CsHgAsO4 (P21/m) by r²SCAN → me* (DOS) 0.53 m_e, effective density of states for electrons at room temperature 9.7e+18 cm^-3, energy difference between the first and second conduction bands 1.83 eV, hole mass 5.6 m_e, valence-band density-of-states effective mass 9.7 m_e, effective DOS Nv (T = 300 K) 7.5e+20 cm^-3
Ti6GeSb (C2/m), 2 + 2 superlattice by r²SCAN → mass density 5.951 g/cc, average nearest-neighbour interatomic distance 2.720 Å, unit cell dimension a 10.43 Å, lattice constant b 5.541 Å, cell parameter along the c axis 9.301 Å, conventional-cell β 90.02 deg
tetragonal perovskite lead titanate by HSE06 → theoretical E_gap 3.06 eV
Ag2Zn3O4 (P1) by r²SCAN → mass density 6.62 g/cc, energy relative to competing phases 22 meV/atom, cohesion energy 3.51 eV per atom, density of states at the Fermi level 0.01 per eV per atom
ordered GeSe0.5S0.5 (P21/m), free holes by r²SCAN with spin–orbit coupling (remark: The undoped crystal's own electrons and holes change the coefficient by 10 μV/K or more up to 10¹⁸ per cm³ at 900 K, and the second set's often at heavier doping and lower temperature too. Those values hang on the gap, and on giving electrons and holes the same relaxation time. r2SCAN usually makes a gap too narrow. HSE06 gives these bands a gap of 1.52 eV) → Seebeck coefficient at room temperature and a carrier concentration of 1e+18 cm⁻³ 529 μV K⁻¹, Seebeck coefficient at room temperature and a carrier concentration of 1e+19 cm⁻³ 333 μV K⁻¹, Seebeck coefficient at room temperature and a carrier concentration of 1e+20 cm⁻³ 162 μV K⁻¹, Seebeck coefficient at room temperature and a carrier concentration of 1e+21 cm⁻³ 58 μV K⁻¹
Cd2GaPN4 (Pmn21) by PBEsol → cell volume per atom 12.2 Å³ per atom
CeMn3Cr4O12 (Im-3) by HSE06 → largest magnitude of the magnetisation integrated over one Mn-centred atomic sphere 3.41 μB, largest magnitude of the magnetisation integrated over one Cr-centred atomic sphere 2.44 μB, largest magnitude of the magnetisation integrated over one Ce-centred atomic sphere 0.94 μB
Mg2VPt9 (P4/mmm) by r²SCAN → D(EF) with spin-orbit interaction 0.87 per eV per atom, cohesive energy with SOC 5.12 eV per atom
Ge(110) on top of InP(110) by r²SCAN+rVV10 → W_sep 1.95 J/m2, minimum film–substrate interatomic distance 2.36 Å, interface dipole energy 0.13 eV
Ta2WCo9, (0001) thin film, about 12 Å thick ({111} on the underlying cubic axes), with Rh for the outermost Co by PBEsol → average nearest-neighbour interatomic distance 2.510 Å, thickness between the outermost atoms 10.51 Å, dNN between a substituted site and the rest of the film 2.530 Å
BaRh2P2 (I4/mmm), neutral Rh-on-P antisite, 25-atom cell, from the pure elements by vdW-DF3-opt1 (remark: doubtful: it includes the strain energy of another functional's geometry) → E_f 1.46 eV
chromium arsenate (Cmmm) by r²SCAN+U → theoretical smallest direct gap 1.89 eV